Calculated properties

Formula  Symmetry  Theory  Result
Ba4Bi5As2  #10  r2SCAN+rVV10  unit-cell volume (Z = 1) 387.3 Å³
InTaO4  Pnc2  PBEsol  unit-cell volume (12 atoms) 145.3 Å³